First-principles data

1. LuNi4B (P6/mmm): r2SCAN calculated energy gap Eg of the hydrogen-filled host 0.00 eV